Computed values

rhombohedral KLaTe$_2$ (space group R-3m) by PBEsol+D3(BJ) => volume of the unit cell (hexagonal axes, Z = 3) 426.9 Å³
Ba5Ga2Sn (space group I4/mcm) by DFT (r2SCAN) => volume of the unit cell 1324 Å³, number of formula units Z 4
monoclinic Al$_2$As$_3$In$_4$P$_3$ (space group Cm) by DFT (PBEsol) => volume of the unit cell (24 atoms) 598.6 Å³
orthorhombic Al$_5$Ga$_6$Y (space group Cmmm) by DFT (r2SCAN) => volume of the unit cell 423.6 Å³, number of formula units Z 2, volume per atom 17.65 Å³
RuNiGe2 (space group P21) by MACE-MPA-0 (machine-learned potential) => volume of the unit cell 109.4 Å³, number of atoms in the cell 8, volume per atom 13.68 Å³
Ca6GeSi2 (space group Immm) by DFT (r2SCAN) => volume of the unit cell 1020 Å³, number of atoms in the cell 36
V4SeTe7 (space group P3m1) by vdW-DF2 => volume of the unit cell 357.9 Å³, number of formula units Z 1
trigonal AsIn$_2$P (space group P3m1) by DFT (r2SCAN) => volume of the unit cell 325.1 Å³, number of formula units Z 3
hexagonal GeSn (space group P6$_3$/mmc) by CHGNet 0.3.0 (machine-learned potential) (remark: doubtful: it relaxed to a cell whose proportions differ from the given one's by over 8%) => volume of the unit cell 238.9 Å³, number of atoms in the cell 8
hexagonal SnYZn (space group P6$_3$/mmc) by DFT (r2SCAN) => volume of the unit cell (Z = 4) 277.7 Å³, volume per atom 23.14 Å³
monoclinic RbGeH$_3$ (germylrubidium) (space group P2$_1$/m) by DFT (r2SCAN) => volume of the unit cell (10 atoms) 189.0 Å³
monoclinic Lu$_2$O$_9$Pm$_4$ (space group Cm) by DFT (r2SCAN) => volume of the unit cell 435.6 Å³, number of formula units Z 2
monoclinic CdInIrSr$_2$ (space group Cm) by MACE-MPA-0 (machine-learned potential) => volume of the unit cell 585.6 Å³, number of formula units Z 4
tetragonal Nb$_5$Se$_4$ (space group I4/m) by r2SCAN+D3(BJ) => volume of the unit cell (Z = 2) 334.5 Å³
tetragonal Co$_4$Fe$_3$Mn (space group P4/mmm) by DFT (r2SCAN) => volume of the unit cell 92.00 Å³, number of atoms in the cell 8, volume per atom 11.50 Å³
monoclinic LiH$_2$PO$_4$·H$_2$O (space group P2$_1$) by r2SCAN+D4 => volume of the unit cell (22 atoms) 194.5 Å³